First-principles data

## Mn2C [P63/mmc], on the lattice of Mn2N
PET-OMat-S (machine-learned potential) results
c$_{44}$: 205.9 GPa
isotropic Poisson ratio (VRH): 0.202
longitudinal sound speed in the polycrystalline material: 8.616 km s⁻¹
transverse sound velocity v$_{t}$ of the polycrystalline aggregate: 5.263 km s⁻¹
Debye characteristic temperature from elastic data: 839.1 K

## Gd$_{2}$ScO$_{2}$ [#139]
PET-OMat-S (machine-learned potential) results
c$_{44}$: 15.33 GPa
isotropic Poisson ratio (VRH): 0.231
longitudinal sound speed in the polycrystalline material: 3.248 km s⁻¹
transverse sound velocity v$_{t}$ of the polycrystalline aggregate: 1.921 km s⁻¹
Debye characteristic temperature from elastic data: 218.2 K

## Fe$_{4}$PdPt$_{3}$ [#139]
PET-OMat-S (machine-learned potential) results
c$_{44}$: 106.5 GPa
isotropic Poisson ratio (VRH): 0.302
longitudinal sound speed in the polycrystalline material: 4.697 km s⁻¹
transverse sound velocity v$_{t}$ of the polycrystalline aggregate: 2.503 km s⁻¹
Debye characteristic temperature from elastic data: 345.9 K

## Zr2PdCu [P4/mmm]
MACE-MPA-0 (machine-learned potential) results
c$_{44}$: 41.43 GPa
isotropic Poisson ratio (VRH): 0.399
longitudinal sound speed in the polycrystalline material: 4.272 km s⁻¹
transverse sound velocity v$_{t}$ of the polycrystalline aggregate: 1.752 km s⁻¹
Debye characteristic temperature from elastic data: 224.4 K

## AgCuCdSiS4 [I-4]
MACE-MPA-0 (machine-learned potential) results
c$_{44}$: 25.33 GPa
isotropic Poisson ratio (VRH): 0.353
longitudinal sound speed in the polycrystalline material: 4.489 km s⁻¹
transverse sound velocity v$_{t}$ of the polycrystalline aggregate: 2.141 km s⁻¹
Debye characteristic temperature from elastic data: 259.1 K

## CaTl$_{2}$PbBr$_{6}$ [#146]
DFT (r2SCAN) results
c$_{44}$: 8.37 GPa
isotropic Poisson ratio (VRH): 0.373
longitudinal sound speed in the polycrystalline material: 2.393 km s⁻¹
transverse sound velocity v$_{t}$ of the polycrystalline aggregate: 1.077 km s⁻¹
Debye characteristic temperature from elastic data: 108.5 K

## ZrTaAl [P63/mmc]
EAM (force field) results
c$_{44}$: 9.16 GPa
isotropic Poisson ratio (VRH): 0.409
longitudinal sound speed in the polycrystalline material: 4.125 km s⁻¹
transverse sound velocity v$_{t}$ of the polycrystalline aggregate: 1.617 km s⁻¹
Debye characteristic temperature from elastic data: 200.6 K

## Al3PAs2 [I-4m2]
PET-OMat-S+D3(BJ) (machine-learned potential) results
c$_{44}$: 54.61 GPa
isotropic Poisson ratio (VRH): 0.273
theoretical Vickers hardness (H$_{v}$, empirical model): 6.274 GPa
longitudinal sound speed in the polycrystalline material: 6.343 km s⁻¹
transverse sound velocity v$_{t}$ of the polycrystalline aggregate: 3.543 km s⁻¹
Debye characteristic temperature from elastic data: 419.8 K

## Ta2P [P-62m]
PET-OMat-S (machine-learned potential) results
c$_{44}$: 117.9 GPa
isotropic Poisson ratio (VRH): 0.314
longitudinal sound speed in the polycrystalline material: 4.908 km s⁻¹
transverse sound velocity v$_{t}$ of the polycrystalline aggregate: 2.556 km s⁻¹
Debye characteristic temperature from elastic data: 339.5 K

## ordered SrS$_{0.75}$Se$_{0.25}$ [#221]
DFT-PBEsol results
c$_{44}$: 24.85 GPa
isotropic Poisson ratio (VRH): 0.233
longitudinal sound speed in the polycrystalline material: 4.890 km s⁻¹
transverse sound velocity v$_{t}$ of the polycrystalline aggregate: 2.884 km s⁻¹
Debye characteristic temperature from elastic data: 315.6 K

## ScZrN [#156]
PET-OMAD-S (machine-learned potential) results
c$_{44}$: 15.69 GPa
isotropic Poisson ratio (VRH): 0.339

## CClP [#107], P = 1.5 GPa
HSE06+D3 results
c$_{44}$: -2.80 GPa